{"compound": "Co2 La2 Mg1", "space_group": "Cmmm, orthorhombic", "system": "-2.4% uniaxial strain along [001]", "method": "PBEsol+DMFT", "electronic heat capacity coefficient γ [mJ/(mol K²)]": 18.915}
{"compound": "NbIr", "space_group": "P4/mmm", "method": "PBEsol+DMFT", "electronic heat capacity coefficient γ [mJ/(mol K²)]": 3.972}
{"compound": "Te2 V5", "space_group": "I4/mmm, tetragonal", "method": "PBEsol+DMFT", "electronic heat capacity coefficient γ [mJ/(mol K²)]": 25.109}
{"compound": "Ta3 V2 W1", "space_group": "Cmmm, orthorhombic", "method": "PBEsol+DMFT", "electronic heat capacity coefficient γ [mJ/(mol K²)]": 22.728}
{"compound": "VRhNiZn", "space_group": "P4mm", "system": "(110) surface, 7.7 Å film", "method": "PBEsol+DMFT", "electronic heat capacity coefficient γ [mJ/(mol K²)]": 10.568}
{"compound": "Cr1 Pt5", "space_group": "P4/mmm, tetragonal", "method": "PBEsol+DMFT", "electronic heat capacity coefficient γ [mJ/(mol K²)]": 26.130}
{"compound": "Rh", "space_group": "P63/mmc, hexagonal", "method": "PBEsol+DMFT", "electronic heat capacity coefficient γ [mJ/(mol K²)]": 3.924, "lab value": "Rh (fcc, Fm-3m): Sommerfeld coefficient 4.9 mJ/(mol K²)"}
{"compound": "CrB-type VB", "system": "+2.4% biaxial strain in the (100) plane", "method": "PBEsol+DMFT", "electronic heat capacity coefficient γ [mJ/(mol K²)]": 1.838}
{"compound": "Fe3 Mn1 S4", "space_group": "P-42m, tetragonal", "system": "on the lattice of MnFe3Se4", "method": "PBEsol+DMFT", "electronic heat capacity coefficient γ [mJ/(mol K²)]": 91.68}
{"compound": "Hf1 Ti1 Zr2", "space_group": "P4/mmm, tetragonal", "method": "PBEsol+DMFT", "electronic heat capacity coefficient γ [mJ/(mol K²)]": 16.232}
{"compound": "Ba1 Co1 P2 Rh1", "space_group": "I-4m2, tetragonal", "system": "on the lattice of BaRhCoAs2", "method": "PBEsol+DMFT", "electronic heat capacity coefficient γ [mJ/(mol K²)]": 18.005}
{"compound": "Ga1 Nb1", "space_group": "I41/amd, tetragonal", "method": "PBEsol+DMFT", "electronic heat capacity coefficient γ [mJ/(mol K²)]": 1.318}
{"compound": "Cu3 La1 O4", "space_group": "Pm-3n, cubic", "system": "at 12 GPa", "method": "PBEsol+DMFT", "electronic heat capacity coefficient γ [mJ/(mol K²)]": 10.912}
{"compound": "Fe1 Ge1 Ta1", "space_group": "P-62m, hexagonal", "method": "PBEsol+DMFT", "electronic heat capacity coefficient γ [mJ/(mol K²)]": 13.482}
{"compound": "Pd6In2SnSb", "space_group": "P-6m2", "system": "on the lattice of Ni6In2SnSb", "method": "PBEsol+DMFT", "electronic heat capacity coefficient γ [mJ/(mol K²)]": 8.45}
{"compound": "lacunar spinel V4GeSe8", "system": "(001) surface, 15.1 Å film", "method": "PBEsol+DMFT", "electronic heat capacity coefficient γ [mJ/(mol K²)]": 98.27}